Calculated properties

r2SCAN run on Ga3ZnBa3 (C2/m) finished: Ba 5p orbital occupancy per atom = 5.9, barium 5p band centre (filled states only, Fermi level at zero) = -14.02 eV, Zn 3d orbital occupancy per atom = 10, zinc 3d band centre (filled states only, Fermi level at zero) = -7.17 eV, Ga 4s orbital occupancy per atom = 1.5, gallium 4s band centre (filled states only, Fermi level at zero) = -5.61 eV
r²SCAN+rVV10 run on Ag5ICl8 (I-4m2) finished: Ag 4d orbital occupancy per atom = 9.8, barycentre of the filled part of the Ag 4d band referenced to the valence band edge E_v = -2.40 eV, I 5p orbital occupancy per atom = 4.1, Cl 3p orbital occupancy per atom = 5.5, barycentre of the filled part of the Cl 3p band referenced to the valence band edge E_v = -2.97 eV
r2SCAN run on CdTb2Ge2 (P4/mbm) finished: Ge 4p orbital occupancy per atom = 3.1, germanium 4p band centre (filled states only, Fermi level at zero) = -2.81 eV
r2SCAN run on SnPt2Y6 (Immm) finished: Sn 5p orbital occupancy per atom = 3.2, tin 5p band centre (filled states only, Fermi level at zero) = -2.45 eV